In2LuO6Sc in I-42m
functional: PBEsol
volume of the unit cell (Z = 2): 254.6 Å³

As2Ba2Sr in P-3m1
functional: N12
volume of the unit cell: 176.7 Å³
number of formula units Z: 1
volume per atom: 35.35 Å³